First-principles data

ordered ScIn₀.₇₅Al₀.₂₅ (#123) | r2SCAN meta-GGA (remark: metallic, and in good metals electrons carry most of the heat) | bulk over shear modulus 1.67 | longitudinal sound speed 5.01 km/s | transverse sound speed 2.89 km/s | mean sound speed 3.21 km/s | Debye temperature 344 K | minimum lattice thermal conductivity 0.78 W/(m K)
AlGaAg₅ (#63) | r2SCAN meta-GGA | formation energy 0.01 eV per atom
Sr2Cu3Ga5 (P-4m2) | r2SCAN meta-GGA | plasma frequency 4.90 eV | rms Fermi velocity 7.25 ×10⁵ m/s | resistivity times mean free path 16.0 ×10⁻¹⁶ Ω m² | lowest plasma frequency 2.37 eV | highest plasma frequency 5.76 eV | resistivity times mean free path along best axis 11.8 ×10⁻¹⁶ Ω m²
Sn₃Ti₅ (#193) | r2SCAN meta-GGA | shear modulus 53.6 GPa | Young's modulus 139 GPa | Poisson ratio 0.30 | density 6.51 g/cm³ | hydrostatic bulk modulus 114 GPa | universal anisotropy index 0.54